Computed values

formula	space group	system	theory	result
Rb2HgZn2GeTe6	C2/c	temperature: 300	Boltzmann equation in r²SCAN+rVV10	isotropic average of the lattice thermal conductivity tensor at 300 K (Boltzmann transport, r2SCAN meta-GGA) 0.29 W/(m K); lowest principal lattice thermal conductivity at 300 K from the phonon Boltzmann equation with r2SCAN force constants 0.21 W/(m K); κL,max/κL,min at 300 K (r2SCAN, BTE) 1.57; mode-averaged phonon linewidth normalized by frequency at 300 K in r2SCAN with van der Waals corrections 5.4 %; proportion of κ_lat due to interband phonon tunnelling at 300 K (r2SCAN with vdW interactions) 53 %
MgZnAsI	R-3m, rhombohedral	temperature: 300	Boltzmann equation in r²SCAN+rVV10	isotropic average of the lattice thermal conductivity tensor at 300 K (Boltzmann transport, r2SCAN meta-GGA) 2.00 W/(m K); lowest principal lattice thermal conductivity at 300 K from the phonon Boltzmann equation with r2SCAN force constants 0.68 W/(m K); κL,max/κL,min at 300 K (r2SCAN, BTE) 3.90; average phonon broadening relative to mode frequency at 300 K from the BTE with the r2SCAN functional 4.48 %; fractional contribution of intermode tunnelling to κph at T = 300 K from the phonon Boltzmann equation in r2SCAN 9.69 %